Calculations on rock-salt YSb (Fm-3m) with r2SCAN yield a total magnetic moment per formula unit of 0.00 μB.
With r2SCAN+rVV10, we obtain for Ag2 S3 Se1 Si1 Zn1 (Cm) a total magnetic moment per formula unit of 0.00 μB.
With r2SCAN, we obtain for Ba2ZrS4 (I4/mmm) a total magnetic moment per formula unit of 0.00 μB.
Calculations on In2 N1 Ti2 (P-3m1) with r2SCAN+rVV10 yield a total magnetic moment per formula unit of 0.00 μB.
Calculations on K1 S5 Si1 Ta1 (P-1) with r2SCAN+rVV10 yield a total magnetic moment per formula unit of 0.00 μB.
With HSE06, we obtain for Cu1 Ni5 (P4/mmm) a total magnetic moment per formula unit of 3.99 μB.
With r2SCAN, we obtain for C8 K1 Nb12 Se8 (P-3m1) a total magnetic moment per formula unit of 0.00 μB.
Calculations on N1 O2 Pt1 Rh1 (P21/c) with r2SCAN yield a total magnetic moment per formula unit of 0.00 μB.
Calculations on Ge2 La1 Ni2 (I4/mmm) with r2SCAN+rVV10 yield a total magnetic moment per formula unit of 0.00 μB.
Calculations on antimony orthophosphate (P21/m) with r2SCAN+rVV10 yield a total magnetic moment per formula unit of 0.00 μB.
Calculations on TbAuGe (P63mc) with r2SCAN (remark: 4f moments left out) yield a total magnetic moment per formula unit of 0.00 μB.
Calculations on La5 O12 Sc3 (P-1) with r2SCAN yield a total magnetic moment per formula unit of 0.00 μB.
Calculations on Pd1 S1 Si1 (P213) with r2SCAN+rVV10 yield a total magnetic moment per formula unit of 0.00 μB.
Calculations on Tl5Cu4Sc10S20 (P2/m) with r2SCAN+rVV10 yield a total magnetic moment per formula unit of 0.00 μB.
Calculations on triiron silicide (Pm-3n) with PBEsol yield a total magnetic moment per formula unit of 5.97 μB.
With r2SCAN, we obtain for Mn1 N2 V1 (P4/mmm) a total magnetic moment per formula unit of 0.00 μB.
With HISS, we obtain for Eu1 Sn2 Zn2 (P4/nmm) (remark: other calculations of this phase find no net moment) a total magnetic moment per formula unit of 6.98 μB.
With HSEsol, we obtain for Ca1 Cl4 I2 (Imma) a total magnetic moment per formula unit of 0.00 μB.
With r2SCAN+U, we obtain for Fe1 O7 P2 (P21/c) a total magnetic moment per formula unit of 6.0 μB.
Calculations on Mg1 O2 Zn1 (P3121) with r2SCAN+rVV10 yield a total magnetic moment per formula unit of 0.00 μB.
With PBEsol, we obtain for rutile molybdenum(IV) oxide a total magnetic moment per formula unit of 1.85 μB.
Calculations on F4 Ga2 Te1 (P21/m) with r2SCAN+rVV10 yield a total magnetic moment per formula unit of 0.00 μB.
Calculations on Ba1 Pt1 Te1 (P213) with r2SCAN+rVV10 yield a total magnetic moment per formula unit of 0.00 μB.
Calculations on Al1 Mo4 S8 (F-43m) with HSE06 yield a total magnetic moment per formula unit of 1.00 μB.
Calculations on Ag16 Ca7 Cu1 Se16 (Cm) with r2SCANh yield a total magnetic moment per formula unit of 0.00 μB.
Calculations on Ag1 Bi3 O6 (P21/c) with r2SCAN yield a total magnetic moment per formula unit of 0.00 μB.
Calculations on NaMnVO4 (Pnma) with PBE+U yield a total magnetic moment per formula unit of 0.00 μB.
Calculations on Fe3 Pt2 (Fdd2) with r2SCAN yield a total magnetic moment per formula unit of 10.1 μB.
With MN15-L, we obtain for Cu1 F6 Rb2 Tl1 (Fm-3m) a total magnetic moment per formula unit of 0.34 μB.
With TPSS, we obtain for Co6 Ni1 Ru1 (Pm) (remark: another spin order may be lower) a total magnetic moment per formula unit of 10.76 μB.
With r2SCAN, we obtain for F1 O4 Sr2 V1 (Pbcm) a total magnetic moment per formula unit of 0.00 μB.
Calculations on Cs1 Fe1 O8 Se2 (P-3m1) with r2SCAN+U yield a total magnetic moment per formula unit of 0.00 μB.